crystal & space group & system & method & remark & result \\
\hline
Ba$_{4}$Ga$_{4}$Pd & No. 137 & - & r²SCAN & - & principal component of the electric field gradient at the barium site 5.07 ×10²¹ V/m²; EFG asymmetry parameter η at the Ba site 0.73; magnitude of e²qQ/h at the Ba site 28.9 MHz; highest nuclear quadrupole resonance frequency of barium 15.7 MHz; principal component of the electric field gradient at the gallium site -2.90 ×10²¹ V/m²; EFG asymmetry parameter η at the Ga site 0.28 \\
C$_{20}$H$_{28}$N$_{2}$O$_{10}$ & No. 2 & - & HSE06 & - & calculated minimum direct band gap 4.58 eV; calculated band gap including spin-orbit coupling 4.45 eV \\
AsBiSe$_{2}$Te & No. 160 & - & HSE06 + SOC & - & relaxation-time-normalized electrical conductivity of the undoped crystal at 300 K 0.0057 ×10¹⁸ per Ω m s; relaxation-time-normalized electrical conductivity of the undoped crystal at 600 K 0.21 ×10¹⁸ per Ω m s; relaxation-time-normalized electrical conductivity of the undoped crystal at 900 K 1.0 ×10¹⁸ per Ω m s \\
rubidium silver bismuth chloride & No. 87 & - & r2SCAN+rVV10 shifted to the HSE06 gap & - & direct optical absorption onset E$_{onset}$ at 1 μm⁻¹ 3.96 eV; calculated absorption onset relative to the band gap 0.80 eV; direct optical absorption onset E$_{onset}$ at 10 μm⁻¹ 4.00 eV; direct-transition absorption coefficient α(589 nm) 0.00 per μm; maximum theoretical PV efficiency for a 0.5-micrometer-thick absorber (direct absorption only) 0.0 % \\
Bi$_{2}$MgMnO$_{6}$ & No. 146 & - & r2SCAN+U & - & averaged Bi self-IFC 168 N/m; averaged Mg self-IFC 170 N/m; averaged Mn self-IFC 444 N/m; averaged O self-IFC 173 N/m \\
AlCo$_{2}$Ga & No. 225 & (110) face, top layer AlCo2Ga, then AlCo2Ga & r²SCAN & - & half the trace of the surface stress tensor (tensile positive) 2.4 N/m \\
spinel cadmium indate & No. 227 & (110)-plane biaxial strain: -1% & r²SCAN & - & lowest Γ-point phonon frequency excluding acoustic modes (imaginary reported as negative) 83.16 1/cm; average high-frequency dielectric constant 4.351; orientationally averaged refractive index in the long-wavelength limit 2.086 \\
IO$_{2}$Pa & No. 63 & - & r2SCAN+rVV10 & - & ΔE$_{f}$ -3.11 eV atom⁻¹ \\
lithium dihydrogen phosphite & No. 33 & - & r²SCAN & signs depend on the cell's orientation & piezoelectric matrix element d$_{15}$ (strain-charge form) -3.8 pC/N; piezoelectric matrix element d$_{24}$ (strain-charge form) -2.0 pC/N; piezoelectric matrix element d$_{31}$ (strain-charge form) -1.2 pC/N; piezoelectric matrix element d$_{32}$ (strain-charge form) -6.2 pC/N; piezoelectric matrix element d$_{33}$ (strain-charge form) 4.4 pC/N \\
FO$_{4}$PZr & No. 15 & Pm on the Zr site & r2SCAN with HSE06 band edges & further charges may be stable; 4f levels left out & E(0/-) - E$_{VBM}$ 1.79 eV; E$_{CBM}$ - E(0/-) 4.34 eV \\
BrHIY & No. 186 & under uniaxial strain of -2% in the [0001] direction & PET-OMAD-S+D3(BJ) (machine-learned potential) & - & lowest Γ-point phonon frequency excluding acoustic modes (imaginary reported as negative) 25.13 1/cm \\
Pd$_{2}$PtSc$_{4}$Zn & No. 166 & - & r²SCAN & - & D(E) averaged from about 0.4 eV below to about 0.4 eV above E$_{F}$ 0.658 states/eV per atom \\
O$_{8}$P$_{2}$Rb$_{2}$U & No. 147 & - & r2SCAN+U & - & E above hull 0.0 meV/atom; volumetric mass density 4.14 g/cm³ \\
Al(001)/GaAs(001) interface with As termination and Be on the Ga site & - & 1.56×10¹⁴ cm⁻² & HSE06 & an idealized interface; the same calculation in r2SCAN failed its lab check on Si and Ge & relative energy (Ga site in bulk-like GaAs vs. main interface site) 0.50 eV; E(Ga site, 4th atomic layer of GaAs) − E(main interface site) 0.19 eV; relative energy (Ga site in the 2nd atomic layer of GaAs vs. main interface site) 0.00 eV \\
Al$_{5}$P$_{3}$S$_{3}$ & No. 25 & - & r²SCAN & - & incompressibility 60 GPa \\
C$_{12}$H$_{7}$N$_{3}$OS & No. 9 & - & r2SCAN+rVV10 & - & E above hull 303 meV/atom; energy of cohesion 5.34 eV atom⁻¹; volumetric mass density 1.52 g/cm³ \\
ZrCoBi & F-43m & (210) surface, no spin & r²SCAN & - & E$_{surf}$ 1.75 J/m^2 \\
non-crystalline aluminum silicon boron oxynitride (Si/(Al+Si+B) = 0.25, B/(Al+Si+B) = 0.11, N/(N+O) = 0.39) & - & - & r2SCAN+rVV10 & a learned potential made the glass & optical dielectric constant 3.17; relative permittivity ε$_{r}$ (static) 7.62 \\
PdSi$_{2}$SrZn & No. 119 & - & r²SCAN & - & mean interband ε″ (800–2500 nm) 19 \\
Mn$_{3}$O$_{12}$P$_{3}$Ra & No. 74 & - & r2SCAN+U & - & mean Bader basin volume V$_{Bader}$ of Ra 27.9 Å^3; mean Bader basin volume V$_{Bader}$ of Mn 9.5 Å^3; mean Bader basin volume V$_{Bader}$ of P 2.8 Å^3; mean Bader basin volume V$_{Bader}$ of O 15.0 Å^3 \\
Ru with Mo in solid solution (900 K) & - & - & r²SCAN & - & segregation free energy at grain boundaries (ΔF$_{seg}$) -0.131 eV; ΔE$_{seg}$ (deepest site) -0.124 eV; change in crystal volume due to one solute atom 1.902 Å^3 \\
Bi$_{2}$GeO$_{5}$ & No. 8 & - & r²SCAN & - & incompressibility 46 GPa \\
As$_{3}$GeSi$_{2}$ & No. 12 & - & r2SCAN + SOC & The undoped crystal's own electrons and holes change the coefficient by 10 μV/K or more up to 10¹⁸ per cm³ at 900 K, and the second set's often at heavier doping and lower temperature too. Those values hang on the gap, and on giving electrons and holes the same relaxation time. r2SCAN usually makes a gap too narrow. HSE06 gives these bands a gap of 1.24 eV & intrinsic σ/τ along the most conductive axis at 600 K 0.0017 ×10¹⁸ per Ω m s; intrinsic σ/τ along the most conductive axis at 900 K 0.053 ×10¹⁸ per Ω m s; σ$_{2}$/τ (undoped, 600 K) 0.0014 ×10¹⁸ per Ω m s; σ$_{2}$/τ (undoped, 900 K) 0.047 ×10¹⁸ per Ω m s; σ$_{3}$/τ (undoped, 600 K) 0.0010 ×10¹⁸ per Ω m s; σ$_{3}$/τ (undoped, 900 K) 0.032 ×10¹⁸ per Ω m s \\
BaS$_{5}$SeSrZr$_{2}$ & No. 26 & - & r2SCANh & without LO-TO splitting & top zone-centre optical mode 406 1/cm \\
K$_{3}$NpO$_{4}$(OH)$_{2}$·2H$_{2}$O & No. 14 & - & r²SCAN & - & vibrational Helmholtz free energy at 50 K 140 meV/atom; vibrational Helmholtz free energy at 100 K 137 meV/atom; vibrational Helmholtz free energy at 200 K 127 meV/atom; vibrational Helmholtz free energy at 298 K 110 meV/atom; vibrational Helmholtz free energy at 600 K 27 meV/atom; vibrational Helmholtz free energy at 1000 K -129 meV/atom \\
Y2ZnCrO6 & P-1 & - & r2SCAN+U & - & E$_{VBM}$ − E$_{VBM}$(opposite spin) 0.28 eV; width of the fully spin-polarized energy window above the CBM 1.57 eV \\
Cu$_{3}$Se$_{3}$TaTe & No. 160 & - & r²SCAN & - & E above hull 0.0 meV/atom; energy of cohesion 4.22 eV atom⁻¹; volumetric mass density 6.45 g/cm³; energy of formation including the spin-orbit interaction -0.528 eV atom⁻¹ \\
CaGa2Al4 & Cmmm & - & r²SCAN & - & plasma frequency 6.24 eV; v$_{F}$,rms 8.23 ×10⁵ m/s; resistivity–mean free path product (ρλ) 11.6 ×10⁻¹⁶ Ω m²; smallest intraband plasma frequency 4.76 eV; maximum plasma frequency 7.26 eV; electrical resistivity times electron mean free path (ρ·λ) for transport along the best axis 9.42 ×10⁻¹⁶ Ω m² \\
IrLa$_{2}$Rh$_{3}$Sb$_{4}$ & No. 115 & - & r²SCAN & - & MFA critical temperature T$_{c}$ 212 K; T$_{CW}$ 208 K \\
Br$_{2}$SSc$_{2}$ & No. 166 & - & r2SCAN, with a whole hole & - & X-ray absorption cross section at the first maximum of the sulfur K edge in the full-core-hole approximation 0.124 Mb; photon energy of the first S K-edge NEXAFS peak (FCH) 2472.86 eV; first inflection point of the S K-edge with a full core hole 2472.2 eV; position of the most intense feature in the sulfur K-edge spectrum calculated with a full 1s hole 2478.9 eV \\
In$_{4}$Li$_{3}$Y & No. 166 & (0001) face & r2SCAN+rVV10 & - & E$_{surf}$ 0.84 J/m^2 \\
MnP-type iridium monosilicide & No. 62 & - & r²SCAN & - & frequency increase Δω of the highest Raman mode on a linear contraction of 1% 32.9 1/cm \\